First-principles data

monolayer MoS2 on HfN(100) | r2SCAN+rVV10 | work per unit area to rigidly separate the interface 1.51 J/m² | equilibrium interlayer distance d_eq 2.77 Å | contact work function 2.25 eV | sheet-induced vacuum level shift 2.33 eV
Ga(010)/single-layer Sb2Te3 junction | r2SCAN+rVV10 | work per unit area to rigidly separate the interface 0.663 J/m² | equilibrium interlayer distance d_eq 2.46 Å | contact work function 4.88 eV | sheet-induced vacuum level shift -0.474 eV
Al(111)/single-layer HfSe2 junction | r2SCAN+rVV10 | work per unit area to rigidly separate the interface 0.480 J/m² | equilibrium interlayer distance d_eq 2.96 Å | contact work function 4.05 eV
ZrSiSe/single-layer PdSe2 junction | r2SCAN+rVV10 | work per unit area to rigidly separate the interface 0.279 J/m² | equilibrium interlayer distance d_eq 3.16 Å | contact work function 4.91 eV | sheet-induced vacuum level shift 0.0717 eV
monolayer ZrNCl on Ru(0001) | r2SCAN+rVV10 | work per unit area to rigidly separate the interface 0.560 J/m² | equilibrium interlayer distance d_eq 2.651 Å | contact work function 5.110 eV | sheet-induced vacuum level shift -0.457 eV
NiSi2(111)/single-layer WSe2 junction | r2SCAN+rVV10 | work per unit area to rigidly separate the interface 0.358 J/m² | equilibrium interlayer distance d_eq 3.22 Å | contact work function 4.64 eV | sheet-induced vacuum level shift -0.214 eV
monolayer WSSe (S side down) on W(100) | r2SCAN+rVV10 | work per unit area to rigidly separate the interface 1.977 J/m² | equilibrium interlayer distance d_eq 2.23 Å | contact work function 4.211 eV | sheet-induced vacuum level shift -0.376 eV